DFT results

When MgZn2NF3 [P4/mmm] is calculated with r2SCAN, the magnetic moment per formula unit is 0.00 μB.
When LiCa2C12As [P-3m1, No. 164] is calculated with r2SCAN, the total magnetic moment is 0.00 μB/formula unit.